{"compound": "ScFe3Co8Ga4", "space_group": "R-3m", "method": "r2SCAN", "volume of the unit cell (hexagonal axes) [Å³]": 566.9, "number of formula units Z": 3}
{"compound": "SnMoV4", "space_group": "P4/mmm, no. 123", "method": "r2SCAN", "volume of the unit cell [Å³]": 91.20, "number of formula units Z": 1}
{"compound": "GaSi3C3N", "space_group": "Pm", "method": "r2SCAN", "volume of the unit cell (8 atoms) [Å³]": 84.16}
{"compound": "GaCu2LaGe", "space_group": "P4/nmm, no. 129", "method": "r2SCAN", "volume of the unit cell (Z = 2) [Å³]": 180.9, "volume per atom [Å³]": 18.09}
{"compound": "B2 AlNi", "method": "SevenNet-0 (machine-learned potential)", "volume of the unit cell (Z = 1) [Å³]": 24.04}
{"compound": "KSiC11NF6", "space_group": "Pm, no. 6", "method": "r2SCAN+rVV10", "volume of the unit cell [Å³]": 225.8, "number of formula units Z": 1}
{"compound": "wurtzite BeTe", "space_group": "P63mc", "method": "PBE", "remark": "doubtful: the cell isn't fully relaxed", "volume of the unit cell [Å³]": 89.88, "number of formula units Z": 2, "volume per atom [Å³]": 22.47}
{"compound": "CaP5", "space_group": "P21/m, no. 11", "method": "r2SCAN", "volume of the unit cell (12 atoms) [Å³]": 248.3}
{"compound": "MoNaF6", "space_group": "C2/m, no. 12", "method": "r2SCAN+U", "volume of the unit cell [Å³]": 265.6, "number of atoms in the cell": 16, "volume per atom [Å³]": 16.60}
{"compound": "Mn3CoSb2Te2", "space_group": "P2/m", "method": "r2SCAN+rVV10", "volume of the unit cell (Z = 1) [Å³]": 168.7}
{"compound": "Fe4HfGe2", "space_group": "P42/mnm, no. 136", "method": "SevenNet-l3i5 (machine-learned potential)", "volume of the unit cell (Z = 2) [Å³]": 184.7, "volume per atom [Å³]": 13.19}
{"compound": "δ-TiH2", "space_group": "Fm-3m, no. 225", "method": "r2SCAN", "volume of the unit cell [Å³]": 85.45, "number of formula units Z": 4, "volume per atom [Å³]": 7.121}
{"compound": "PbGe3", "space_group": "P-4m2, no. 115", "method": "PBEsol+SOC", "volume of the unit cell [Å³]": 109.6, "number of atoms in the cell": 4}
{"compound": "TiTe5", "space_group": "Cmcm, no. 63", "method": "r2SCAN+D3", "volume of the unit cell (Z = 4) [Å³]": 763.2}
{"compound": "NbHfO4", "space_group": "P-4m2, no. 115", "method": "BLYP", "volume of the unit cell (Z = 1) [Å³]": 68.99, "volume per atom [Å³]": 11.50}
{"compound": "Sn6AsP2Se6", "space_group": "C2/m, no. 12", "method": "rev-vdW-DF2", "volume of the unit cell (Z = 2) [Å³]": 745.9, "volume per atom [Å³]": 24.86}
{"compound": "Ni2Pd2Co3", "space_group": "R3m, no. 160", "method": "PBE", "volume of the unit cell (hexagonal axes) [Å³]": 259.9, "number of formula units Z": 3}
{"compound": "InPbCsBr4Cl2", "space_group": "C2, no. 5", "method": "PBEsol", "volume of the unit cell [Å³]": 704.5, "number of formula units Z": 2, "volume per atom [Å³]": 39.14}
{"compound": "InCdTlI6", "space_group": "P312, no. 149", "method": "PBEsol", "volume of the unit cell [Å³]": 365.6, "number of formula units Z": 1}
{"compound": "Ge2SiN4", "space_group": "P21/m", "method": "PBEsol", "volume of the unit cell [Å³]": 166.6, "number of formula units Z": 2}
{"compound": "MnO", "space_group": "R-3m, no. 166", "method": "PBE", "volume of the unit cell (hexagonal axes, Z = 3) [Å³]": 65.49, "volume per atom [Å³]": 10.91}
{"compound": "Ga4CdS7", "space_group": "C2/c, no. 15", "method": "PBEsol", "volume of the unit cell [Å³]": 1079, "number of atoms in the cell": 48, "volume per atom [Å³]": 22.48}
{"compound": "Mg3Cd2O5", "space_group": "I-4m2, no. 119", "method": "PBEsol", "volume of the unit cell [Å³]": 270.7, "number of atoms in the cell": 20}
{"compound": "Ga5P2As2Sb", "space_group": "R3m", "method": "PET-MAD-S 1.6 (machine-learned potential)", "volume of the unit cell (hexagonal axes) [Å³]": 686.5, "number of formula units Z": 3, "volume per atom [Å³]": 22.88}